DFT results

We ran r2SCAN on SrYPt$_{2}$As$_{2}$ (space group No. 194) and found that its ΔE$_{hull}$ is 0.0 meV/atom, its cohesive energy per atom is 5.12 eV atom⁻¹, its density of states at the Fermi level is 0.30 per eV per atom, its bare Sommerfeld coefficient is 4.26 mJ/(mol K²), its mass per unit volume is 9.01 g/cc and its E$_{form}$ (SOC) is -1.263 eV atom⁻¹. When Ba$_{8}$AgAu$_{2}$P (space group No. 10) is calculated with r2SCAN, the ΔE$_{hull}$ is 35 meV/atom, the cohesive energy per atom is 3.01 eV atom⁻¹, the density of states at the Fermi level is 0.67 per eV per atom, the bare Sommerfeld coefficient is 19.0 mJ/(mol K²), the mass per unit volume is 4.60 g/cc and the E$_{form}$ (SOC) is -0.555 eV atom⁻¹. We ran r2SCAN on Pd3Cu4Au (space group P4/mmm) and found that its ΔE$_{hull}$ is 14 meV/atom, its cohesive energy per atom is 4.04 eV atom⁻¹, its density of states at the Fermi level is 0.25 per eV per atom, its bare Sommerfeld coefficient is 4.72 mJ/(mol K²), its mass per unit volume is 11.83 g/cc and its E$_{form}$ (SOC) is -0.127 eV atom⁻¹. When Mg2PtCu (space group I-4m2) is calculated with r2SCAN, the ΔE$_{hull}$ is 82 meV/atom, the cohesive energy per atom is 3.73 eV atom⁻¹, the density of states at the Fermi level is 0.33 per eV per atom, the bare Sommerfeld coefficient is 3.16 mJ/(mol K²), the mass per unit volume is 8.34 g/cc and the E$_{form}$ (SOC) is -0.457 eV atom⁻¹. When Sc$_{3}$FeGa$_{3}$Sn$_{2}$ (space group No. 189) is calculated with r2SCAN, the ΔE$_{hull}$ is 82 meV/atom, the cohesive energy per atom is 4.01 eV atom⁻¹, the density of states at the Fermi level is 0.14 per eV per atom, the bare Sommerfeld coefficient is 2.88 mJ/(mol K²), the mass per unit volume is 6.11 g/cc and the E$_{form}$ (SOC) is -0.477 eV atom⁻¹. We ran r2SCAN on La$_{7}$AsN$_{5}$ (space group No. 63) and found that its ΔE$_{hull}$ is 9 meV/atom, its cohesive energy per atom is 5.64 eV atom⁻¹, its density of states at the Fermi level is 0.28 per eV per atom, its bare Sommerfeld coefficient is 8.7 mJ/(mol K²) and its mass per unit volume is 6.81 g/cc. When Ca$_{4}$Mg$_{3}$Zn$_{2}$ (space group No. 12) is calculated with r2SCAN, the ΔE$_{hull}$ is 58 meV/atom, the cohesive energy per atom is 1.94 eV atom⁻¹, the density of states at the Fermi level is 0.66 per eV per atom, the bare Sommerfeld coefficient is 14.04 mJ/(mol K²) and the mass per unit volume is 2.35 g/cc. When Ag4Zn5Sn (space group Immm) is calculated with r2SCAN, the ΔE$_{hull}$ is 79 meV/atom, the cohesive energy per atom is 2.18 eV atom⁻¹, the density of states at the Fermi level is 0.28 per eV per atom, the bare Sommerfeld coefficient is 6.5 mJ/(mol K²), the mass per unit volume is 8.47 g/cc and the E$_{form}$ (SOC) is 0.033 eV atom⁻¹. When Ag3Zn5 (space group Cmmm) is calculated with r2SCAN, the ΔE$_{hull}$ is 35 meV/atom, the cohesive energy per atom is 2.01 eV atom⁻¹, the density of states at the Fermi level is 0.22 per eV per atom, the bare Sommerfeld coefficient is 4.24 mJ/(mol K²) and the mass per unit volume is 8.89 g/cc. When Ho$_{2}$RhSi$_{3}$ (space group No. 194) is calculated with r2SCAN, the ΔE$_{hull}$ is 0.0 meV/atom, the density of states at the Fermi level is 0.25 per eV per atom, the bare Sommerfeld coefficient is 3.54 mJ/(mol K²) and the mass per unit volume is 7.67 g/cc. We ran r2SCAN on Ca3Co4Ga2 (space group C2/m) and found that its ΔE$_{hull}$ is 128 meV/atom, its cohesive energy per atom is 3.55 eV atom⁻¹, its density of states at the Fermi level is 0.36 per eV per atom, its bare Sommerfeld coefficient is 7.65 mJ/(mol K²) and its mass per unit volume is 4.84 g/cc. We ran r2SCAN on TiNiAl$_{2}$ (space group No. 123) and found that its ΔE$_{hull}$ is 97 meV/atom, its cohesive energy per atom is 4.63 eV atom⁻¹, its density of states at the Fermi level is 0.45 per eV per atom, its bare Sommerfeld coefficient is 4.24 mJ/(mol K²) and its mass per unit volume is 4.76 g/cc. When CaScBi$_{2}$ (space group No. 166) is calculated with r²SCAN+rVV10, the ΔE$_{hull}$ is 71 meV/atom, the cohesive energy per atom is 3.71 eV atom⁻¹, the density of states at the Fermi level is 0.44 per eV per atom, the bare Sommerfeld coefficient is 4.16 mJ/(mol K²), the mass per unit volume is 6.96 g/cc and the E$_{form}$ (SOC) is -0.854 eV atom⁻¹. We ran r²SCAN+rVV10 on La$_{2}$ZnSnBi$_{3}$ (space group No. 115) and found that its ΔE$_{hull}$ is 46 meV/atom, its cohesive energy per atom is 3.76 eV atom⁻¹, its density of states at the Fermi level is 0.41 per eV per atom, its bare Sommerfeld coefficient is 6.72 mJ/(mol K²), its mass per unit volume is 8.66 g/cc and its E$_{form}$ (SOC) is -0.721 eV atom⁻¹. When Y$_{2}$CmN$_{3}$ (space group No. 164) is calculated with r2SCAN, the ΔE$_{hull}$ is 11 meV/atom, the cohesive energy per atom is 6.22 eV atom⁻¹, the density of states at the Fermi level is 0.04 per eV per atom, the bare Sommerfeld coefficient is 0.10 ×10⁻⁴ k_B/K per atom, the mass per unit volume is 8.55 g/cc and the net magnetisation is 7 μB per formula unit. When Y$_{2}$CuSb$_{4}$ (space group No. 115) is calculated with r²SCAN+rVV10, the ΔE$_{hull}$ is 7 meV/atom, the cohesive energy per atom is 4.23 eV atom⁻¹, the density of states at the Fermi level is 0.31 per eV per atom, the bare Sommerfeld coefficient is 5.11 mJ/(mol K²), the mass per unit volume is 6.92 g/cc and the E$_{form}$ (SOC) is -0.806 eV atom⁻¹. When YAuZnIn (space group No. 216) is calculated with r2SCAN, the ΔE$_{hull}$ is 95 meV/atom, the cohesive energy per atom is 3.43 eV atom⁻¹, the density of states at the Fermi level is 0.27 per eV per atom, the bare Sommerfeld coefficient is 2.60 mJ/(mol K²), the mass per unit volume is 9.50 g/cc and the E$_{form}$ (SOC) is -0.589 eV atom⁻¹. When Ta$_{2}$Se$_{2}$S (space group No. 11) is calculated with r2SCAN, the ΔE$_{hull}$ is 19 meV/atom, the cohesive energy per atom is 5.75 eV atom⁻¹, the density of states at the Fermi level is 0.34 per eV per atom, the bare Sommerfeld coefficient is 4.00 mJ/(mol K²), the mass per unit volume is 9.38 g/cc and the E$_{form}$ (SOC) is -0.965 eV atom⁻¹. We ran r2SCAN on La$_{4}$Cu$_{3}$O$_{4}$Se$_{4}$ (space group No. 121) and found that its ΔE$_{hull}$ is 1 meV/atom, its cohesive energy per atom is 5.61 eV atom⁻¹, its density of states at the Fermi level is 0.35 per eV per atom, its bare Sommerfeld coefficient is 12.3 mJ/(mol K²) and its mass per unit volume is 6.52 g/cc. When Ag$_{3}$PdBr$_{8}$ (space group No. 166) is calculated with r²SCAN+rVV10, the ΔE$_{hull}$ is 43 meV/atom, the cohesive energy per atom is 2.47 eV atom⁻¹, the density of states at the Fermi level is 0.83 per eV per atom, the bare Sommerfeld coefficient is 23.5 mJ/(mol K²) and the mass per unit volume is 5.51 g/cc. When Sr$_{2}$Pd$_{4}$Ge$_{3}$P (space group No. 115) is calculated with r2SCAN, the ΔE$_{hull}$ is 50 meV/atom, the cohesive energy per atom is 4.24 eV atom⁻¹, the density of states at the Fermi level is 0.41 per eV per atom, the bare Sommerfeld coefficient is 9.7 mJ/(mol K²) and the mass per unit volume is 7.23 g/cc. When RhSn (space group No. 62) is calculated with r2SCAN, the ΔE$_{hull}$ is 0.0 meV/atom, the cohesive energy per atom is 4.84 eV atom⁻¹, the density of states at the Fermi level is 0.39 per eV per atom, the bare Sommerfeld coefficient is 1.84 mJ/(mol K²), the mass per unit volume is 9.81 g/cc and the E$_{form}$ (SOC) is -0.484 eV atom⁻¹. When LaPdCuP$_{2}$ (space group No. 119) is calculated with r2SCAN, the ΔE$_{hull}$ is 42 meV/atom, the cohesive energy per atom is 4.67 eV atom⁻¹, the density of states at the Fermi level is 0.33 per eV per atom, the bare Sommerfeld coefficient is 3.85 mJ/(mol K²) and the mass per unit volume is 7.20 g/cc. We ran r2SCAN on NbNi$_{9}$Cu$_{2}$ (space group No. 123) and found that its ΔE$_{hull}$ is 40 meV/atom, its cohesive energy per atom is 4.73 eV atom⁻¹, its density of states at the Fermi level is 0.73 per eV per atom, its bare Sommerfeld coefficient is 20.6 mJ/(mol K²) and its mass per unit volume is 9.28 g/cc.